First-principles data

| compound | space group | case | functional | remark | result |
|---|---|---|---|---|---|
| La2HfO5 | Pnma | - | r²SCAN | - | net magnetic moment μ 0.00 μB/atom |
| Ti3Cu4Ga4 | Immm | - | r²SCAN | - | free-carrier plasma frequency 2.68 eV; √⟨v_F²⟩ 3.01 ×10⁵ m/s; λ × ρ0 23.1 ×10⁻¹⁶ Ω m²; lowest plasma frequency ωp 1.31 eV; maximum Drude plasma frequency 3.97 eV; electrical resistivity times electron mean free path (ρ·λ) for transport along the best axis 11.6 ×10⁻¹⁶ Ω m² |
| La3Ni2 | R-3c | - | r²SCAN | - | free-carrier plasma frequency 2.45 eV; √⟨v_F²⟩ 2.99 ×10⁵ m/s; λ × ρ0 26.7 ×10⁻¹⁶ Ω m²; lowest plasma frequency ωp 2.13 eV; maximum Drude plasma frequency 2.98 eV; electrical resistivity times electron mean free path (ρ·λ) for transport along the best axis 17.2 ×10⁻¹⁶ Ω m² |
| Al2Si4O10(O2) | P-1 | holes | r2SCAN + SOC | The holes are so heavy that they may hop rather than move in bands, which the calculation assumes | Seebeck coefficient at 600 K and a carrier concentration of 1e+18 cm⁻³ 784 μV K⁻¹; Seebeck coefficient at 600 K and a carrier concentration of 1e+19 cm⁻³ 585 μV K⁻¹; Seebeck coefficient at 600 K and a carrier concentration of 1e+20 cm⁻³ 386 μV K⁻¹; Seebeck coefficient at 600 K and a carrier concentration of 1e+21 cm⁻³ 179 μV K⁻¹ |
| FeWO4Cl | Pmmn | ↑↑↓↓ | r2SCAN+rVV10 | - | highest spin moment of any atom 4.071 Bohr magnetons; ΔE vs. the FM-start solution -8.245 meV per Fe atom |
| K2NaH2F | Cm | biaxially strained by +2.4% in the (001) plane | evGW0@r2SCAN | - | theoretical band gap 6.38 eV |
| cesium heptafluoroxenate(VI) | P213 | - | r2SCAN shifted to the HSE06 gap + SOC | - | optical absorption edge at 10 μm⁻¹ (direct transitions only) 4.38 eV; linear absorption coefficient (direct transitions, 589 nm) 0.00 per μm; ideal solar cell efficiency for a 0.5 μm thick absorber with direct absorption only 0.0 % |
| Pd5PtIn2 | Pbam | - | r²SCAN | - | mean Bader effective charge QB of Pd -0.25 e; mean Bader effective charge QB of Pt -0.57 e; mean Bader effective charge QB of In 0.91 e |
| Ba2LuO3F | P4/nmm | - | r²SCAN | - | lowest q = 0 optical phonon frequency ν_opt (minus sign if imaginary) 38.71 1/cm; mean high-frequency relative permittivity 3.522; static refractive index n(0) averaged over directions 1.877; signed birefringence (nε − nω) -0.028 |
| C6H5ClN2O | P21/c | - | r2SCAN+rVV10 | - | valence-band hole effective mass at an angle of 13° to c 3.6 m_0; hole effective mass along b 3.8 m_0; hole effective mass at 13° from the a* axis 16 m_0 |
| Zr6MnSn2 | P-62m | - | r²SCAN | - | bulk modulus 102 GPa |
| Y2TaIr4Ge3 | P-4m2 | - | r²SCAN | - | real part of the dielectric function at 633 nm 7.2; imaginary permittivity ε″ at 633 nm 14 |
| Zn7S3SeTe3 | R3m | - | HSE06 | - | theoretical band gap 1.23 eV |
| ScPd14Au | P4/mmm | - | r²SCAN | - | average volume per atom 15.3 A^3/atom |
| Mg2CrF6 | P42/mnm | - | r2SCAN+U | has imaginary modes; without LO-TO splitting | ω_max(Γ) 553 1/cm |
| Sr4BiI5 | C2/m | Te on I's site, site 4i at 0.33 0 0.15 | r2SCAN+rVV10 with HSE06 band edges | further charges may be stable | spectral width of the emission at T = 300 K (e⁻ capture, initial q = 0) 0.30 eV |